Computed values

| Formula | Space group | System | Functional | Remark | Electronic DOS in a window of about ±0.4 eV centered on the Fermi energy [states/eV per atom] |
|---|---|---|---|---|---|
| antiperovskite La3InN | Pm-3m | - | r2SCAN meta-GGA | - | 0.481 |
| Ni3ScB2 | No. 191 | - | vdW-DF-cx | - | 0.597 |
| ZrPdAl | Imma | - | DFT (PBEsol) | doubtful: a missing or small moment may come from starting with too little spin, or none | 0.949 |
| Al2B5N5As2 | No. 160 | P_N defect (site 4 of 5), P doping level: 20% | rVV10 | - | 0.088 |